| crystal | space group | system | theory | remark | result |
|---|---|---|---|---|---|
| NiAl0.233Sc0.767 | Pm-3m | random solid solution | r²SCAN | - | ⟨dNN(Ni–Al)⟩ 2.59 Å; ⟨dNN(Ni–Sc)⟩ 2.70 Å |
| CoF4Ni | Cmmm | - | r2SCAN+U and HSE06 | - | ε∞ 2.43; lattice contribution to the static dielectric constant 2.84; RI 1.56; n_max − n_min 0.031; normal-incidence reflectivity from ε∞ 0.048; electronic part of the polarisability (αel) 5.29 Å³ per formula unit |
| LaO6RhSr2 | P21/c | - | PBEsol+U | without LO-TO splitting | highest optical phonon frequency at Γ 678 cm⁻¹ |
| SrCuAgGeS3Se | P1 | at 4 GPa | HSE06 | doubtful: this method may have relaxed the cell to another structure than the given one | computed minimum direct band gap 1.827 eV |
| CaReBr6 | R-3 | - | r2SCAN+rVV10 | - | principal EFG component Vzz at the Ca site -0.171 ×10²¹ V/m²; EFG asymmetry parameter η at the Ca site 0.05; absolute value of eQV_zz/h at the calcium nucleus 0.169 MHz; highest Ca NQR frequency 0.036 MHz; principal EFG component Vzz at the Re site -0.59 ×10²¹ V/m²; EFG asymmetry parameter η at the Re site 0.23 |
| Ca3MoN4 | Pmn21 | - | HSE06 | - | computed minimum direct energy gap 3.73 eV; computed Eg (with SOC) 3.72 eV |
| Ba2Ge2Te5 | Pna21 | (100) surface plane, top layer Te, then Ge and Te, from the bulk band edges | r2SCAN+rVV10 | - | surface ionisation energy 5.0 eV |
| K2AgUCl8 | P2/m | - | r2SCAN+U shifted to the HSE06 gap | - | refractive index at 589 nm at 42° to the c axis 1.70; refractive index at 589 nm in a direction 48° from the a axis 1.77; refractive index along the b axis at 589 nm 2.63 |
| Fe2O5V | C2/c | - | r2SCAN+U | - | maximum spin polarization of the current over all directions 0.00 %; maximum altermagnetic spin splitting 0.00 eV; average AM spin splitting 0.000 eV; E(lowest non-altermagnetic order) − E(lowest altermagnetic order) -11.9 meV per magnetic atom |
| Ge2In3IrLa3 | P-62m | - | r²SCAN | - | formation enthalpy -0.8 eV per atom |
| GdGeTi | P4/nmm | - | r²SCAN | - | unscreened free-carrier plasma energy ħω_p 2.24 eV; minimum unscreened plasma energy over polarizations 0.24 eV; lowest plasmon energy 15.39 eV; absorptance averaged over the solar spectrum in the opaque limit 53 %; daylight transmittance of a 10 nm film 27 %; bandwidth of hyperbolic dispersion 0.00 eV |
| Ag3CuLiZn4 | Imm2 | +1% (010) biaxial strain | GGA-PBEsol | - | density of electronic states g(E) within roughly 0.2 eV on either side of the Fermi level 0.270 states/eV per atom; strain energy 1.559 meV per atom; mean in-plane stress σ∥ (positive = tensile) 1.711 GPa |
| Li2RbPSeS3 | Cm | - | r²SCAN | - | ⟨ε∞⟩ 3.940; mean long-wavelength refractive index 1.985 |
| ZrTi2Ni2Pd2As4 | Pm | - | HSE06+SOC | - | undoped Seebeck coefficient along the third-best conducting direction at room temperature 0 μV/K; undoped Seebeck coefficient along the third-best conducting direction at 600 K -1 μV/K; undoped Seebeck coefficient along the third-best conducting direction at 900 K -15 μV/K |
| SnMo2Se4Te2 | Cm | - | r2SCAN+rVV10 | - | computed band gap 0.0 eV |
| Ca4BiTe2I | I4/mmm | - | r²SCAN | - | lowest zone-center optical phonon frequency (negative if imaginary) 51.75 cm⁻¹; ⟨ε∞⟩ 6.603; mean long-wavelength refractive index 2.570 |